First-principles data

## NiSrH₆ (R3̄m)
r2SCAN meta-GGA results
lowest optical-branch frequency at the BZ center (negative for an imaginary mode): 108.0 cm⁻¹
⟨ε_∞⟩: 4.580
direction-averaged n(0): 2.140
Δn (n_e − n_o): 0.069

## Pd₂NbMg (P4/mmm)
r2SCAN meta-GGA results
unscreened Drude ħω_p: 5.32 eV
minimum principal-axis bare plasma energy ħω_p,min: 4.78 eV
lowest plasmon excitation energy: 10.54 eV
LSPR quality factor −ε′/ε″ (λ = 633 nm): 0.47
percentage of solar radiation absorbed by an opaque slab: 35 %
luminous transmittance of a 10 nm thick film: 27 %

## Pr2Te4O11 (C2/c), at 300 K
r2SCAN meta-GGA results
median mean free path of heat carriers: 27 nm
median velocity of the phonons responsible for heat conduction: 2.3 km/s
median heat-carrier lifetime: 11 ps

## SnInPd₄Mn₂ (R3̄m)
r2SCAN meta-GGA results
DOS at the Fermi level (SOC included): 0.37 per eV per atom

## Sn₃AlAu₂Ag₁₀ (P4mm), intermediate defect pair
WC results
remark: doubtful: it includes the strain energy of another functional's geometry
energy of the pair relative to the two isolated defects: 0.110 eV

## CaRb₂P₂O₆ (R3̄m), for T = 300 K
r2SCAN meta-GGA results
phononic part of the thermal conductivity: 2.3 W/(m K)
isotope-pure lattice thermal conductivity (LTC): 2.3 W/(m K)
polycrystalline lattice thermal conductivity (100 nm grain size): 2.0 W/(m K)
phonon thermal diffusivity D_ph: 1.2 mm²/s
volumetric specific heat at constant volume: 1.96 MJ/(m³ K)
heat-capacity-weighted anharmonic phonon linewidth as a percentage of frequency: 2.8

## Sn₁₂CaNa₁₀ (I4̄3m)
r2SCAN+rVV10 results
r2SCAN BTE 4ph share of heat-carrying phonon scattering at T = 300 K: 13.4 %

## Ruddlesden–Popper Co₃La₄O₁₀ (P2₁/c)
r2SCAN meta-GGA results
total magnetic moment per atom: 0.3 μB/atom

## MgScAu (P-62m)
DFT (PBEsol) results
formation energy: -0.6 eV per atom

## OsCa₃LiO₆ (R3̄c), (011̄2) surface plane
r2SCAN meta-GGA results
surface energy per unit area: 1.2 J/m^2

## FeAsP (Pmn2₁)
r2SCAN meta-GGA results
mean Bader effective charge Q_B of Fe: 0.33 e
mean Bader effective charge Q_B of As: -0.09 e
mean Bader effective charge Q_B of P: -0.24 e

## Ga₂PdPtV₂ (P6̄m2)
SevenNet-l3i5 (machine-learned potential) results
remark: not the ground state
lowest optical-branch frequency at the BZ center (negative for an imaginary mode): 52.26 cm⁻¹

## Ga₂AuSc₂ (P4/mbm)
r2SCAN meta-GGA results
DOS at the Fermi level (SOC included): 0.50 per eV per atom

## Al₄Pd₅Zn (P4/mmm)
DFT (PBEsol) results
remark: without LO-TO splitting
highest optical phonon frequency at Γ: 324 cm⁻¹

## ordered ZnZr₀.₇₅Ti₀.₂₅N₂ (P3m1)
r2SCAN meta-GGA results
formation energy: -1.1 eV per atom

## ordered SrSe₁.₅S₁.₅ (P1)
DFT (PBEsol) results
remark: doubtful
m_e*: 0.42 m_e

## Fm-3m Rb2SnCl6(111) on P63/mmc MoTe2(0001)
r2SCAN+rVV10 with HSE06 band edges results
band offset VBM(Rb₂SnCl₆) − VBM(MoTe₂): -2.77 eV
band offset CBM(Rb₂SnCl₆) − CBM(MoTe₂): -0.199 eV

## Y3Mg (Pm-3m)
DFT (PBEsol) results
mass density: 4.195 g cm⁻³
⟨d_NN⟩: 3.441 Å
a-axis lattice constant: 4.866 Å
⟨d⟩ from the Mg site to its 12 NNs: 3.441 Å

## Ag3VS4 (Pmn21), holes
HSE06 with spin–orbit coupling results
Seebeck coefficient at 300 K and a carrier concentration of 1e+18 cm⁻³: 480 uV/K
Seebeck coefficient at 300 K and a carrier concentration of 1e+19 cm⁻³: 288 uV/K
Seebeck coefficient at 300 K and a carrier concentration of 1e+20 cm⁻³: 134 uV/K
Seebeck coefficient at 300 K and a carrier concentration of 1e+21 cm⁻³: 28 uV/K

## amorphous Sn58Zn23In19 oxide
r2SCAN+rVV10 results
remark: a learned potential made the glass
harmonic heat capacity at 100 K: 0.169 J/g·K
harmonic heat capacity at 150 K: 0.248 J/g·K
harmonic heat capacity at 200 K: 0.309 J/g·K
harmonic heat capacity at 250 K: 0.355 J/g·K
harmonic heat capacity at 300 K: 0.388 J/g·K
harmonic heat capacity at 400 K: 0.430 J/g·K

## Nb(100)/single-layer ZrNCl
r2SCAN+rVV10 with HSE06 band edges results
remark: the sheet didn't stay whole; this method failed a lab check: a barrier's change between two contacts, against spectra
Schottky barrier height for electrons: -0.185 eV
Schottky barrier height for holes: 3.066 eV

## KCrF6 (R-3), spins 120° spiral
DFT-LDA results
total magnetic moment per atom: 0.0 μB/atom

## PtPd₂Hf (I4/mmm)
r2SCAN meta-GGA results
unscreened Drude ħω_p: 4.42 eV
minimum principal-axis bare plasma energy ħω_p,min: 3.96 eV
lowest plasmon excitation energy: 10.25 eV
percentage of solar radiation absorbed by an opaque slab: 50 %
luminous transmittance of a 10 nm thick film: 22 %
spectral extent of optical hyperbolicity: 0.00 eV

## MnCdSe₂ (R3m)
r2SCAN meta-GGA results
remark: not the ground state
mass density: 4.951 g cm⁻³
⟨d_NN⟩: 2.575 Å
a-axis lattice constant: 4.267 Å
length of lattice vector c: 20.76 Å
⟨d⟩ from the Se site to its 4 NNs: 2.608 Å